First-principles data

PBEsol with the coupling to phonons predicts that HfNb2C3 (hafnium niobium carbide) (P-3m1) has a Sommerfeld coefficient γ of 6.21 mJ/(mol K²).
r²SCAN predicts that MgZnSi2P4 (I-4) (in the unit cell of CdZnSi2P4) has a mean distance to the nearest neighbour of 2.308 Å and a mean distance from the Mg site to its 4 nearest neighbours of 2.504 Å.
r²SCAN predicts that Rb3Li2HgF8 (rubidium lithium mercury fluoride) (P-3m1) has a states at Fermi level with spin-orbit coupling of 0.61 per eV per atom.
r²SCAN predicts that O3-NaRhO2 (R-3m) (remark: without LO-TO splitting) has a top optical phonon of 513 cm-1.
r2SCAN+rVV10 gives the (21-30) surface of CsMgBr3 (P63/mmc) a surface energy of 0.24 J/m2.
LDA gives chalcopyrite ZnSnAs2 (+1% (001) biaxial strain) a lowest optical phonon at the zone centre (negative if imaginary) of 63.87 cm⁻¹.
r2SCAN with spin–orbit coupling predicts that C18H18Cl2O (P-1) has a r2SCAN gap with the coupling of 4.33 eV.
r²SCAN predicts that LiPrGe2 (lithium praseodymium germanide) (Pnma) has a states at the Fermi level per eV per atom of its element (Pr 5d) of 0.60, a states at the Fermi level per eV per atom of its element (Ge 4s) of 0.017 and a states at the Fermi level per eV per atom of its element (Ge 4p) of 0.18.
r²SCAN predicts that YGe2 (yttrium germanide) (Cmmm) has a wavelength (dip in reflectance) of 400 nm and a reflectance (dip in reflectance) of 49 %.
r²SCAN predicts that intermetallic Y2RuNi (P4/mmm) has a density of states within about 0.2 eV of the Fermi level of 0.438 states/eV per atom, a Drude plasma energy (mean over directions) of 3.874 eV, a Drude plasma energy (in the basal plane) of 3.345 eV, a Drude plasma energy (along c) of 4.760 eV, a resistivity times mean free path, ρλ (mean over directions) of 19.04 10⁻¹⁶ Ω m² and a resistivity times mean free path, ρλ (in the basal plane) of 25.52 10⁻¹⁶ Ω m².
PBEsol+DMFT predicts that substitutional molybdenum on the iron site (Mo_{Fe}) (next to 3 Co and 9 Ni) in intermetallic Fe4Co3Ni9 (R-3m) (Mo doping level: 25%) has a largest lasting moment of a d shell in the paramagnet of 2.616 μB and a largest instantaneous moment of a d shell of 2.813 μB.
r²SCAN predicts that intermetallic Y2PdZn3 (Pmm2) has a mean Bader charge (Y) of 1.69 e, a mean Bader charge (Pd) of -1.36 e and a mean Bader charge (Zn) of -0.67 e.
r²SCAN gives intermetallic Ni3Cu3Zn2 (Pmmm) a shear modulus of 68.1 GPa, a Young's modulus of 181 GPa, a Poisson ratio of 0.33, a density of 9.09 g/cm³, a hydrostatic bulk modulus of 174 GPa and a universal anisotropy index of 2.2.
PBEsol+DMFT gives intermetallic Hf2Co2Au (P4/mbm) a largest lasting moment of a d shell in the paramagnet of 0.192 μB, a largest instantaneous moment of a d shell of 1.412 μB and a mass enhancement of the quasiparticles of 1.249.
r²SCAN gives Cu3PSe4 (P-43m) an interband ε2 (0.5 eV) of 21, an interband ε2 (0.75 eV) of 14, an interband ε2 (1 eV) of 6.6, an interband ε2 (1.25 eV) of 3.8, an interband ε2 (1.5 eV) of 4.1 and an interband ε2 (2 eV) of 8.4.
r2SCAN with spin–orbit coupling gives SrZn2Sb2 (strontium zinc antimonide) (P-3m1) (remark: The undoped crystal's own electrons and holes change the coefficient by 10 μV/K or more up to 10²⁰ per cm³ at 300 K, up to 10²⁰ at 600 K and up to 10²⁰ at 900 K, and the second set's often at heavier doping and lower temperature too. Those values, of which some even have their sign reversed, hang on the overlap, and on giving electrons and holes the same relaxation time. r2SCAN can close a real gap. HSE06 gives these bands a gap of 0.13 eV) a undoped Seebeck coefficient (300 K) of -36 μV/K, a undoped Seebeck coefficient (600 K) of -40 μV/K and a undoped Seebeck coefficient (900 K) of -44 μV/K.